Simulation summary

monoclinic Rb$_{3}$BO$_{4}$ (space group P2$_{1}$/c, #14) | HSE06 hybrid DFT | theoretical smallest direct band-gap energy E$_{g}$,dir 4.41 eV | theoretical energy gap including spin-orbit interaction 4.37 eV | D$_{calc}$ 3.55 g/cm3 | signed distance to the hull of all other phases (positive above) 60 meV atom⁻¹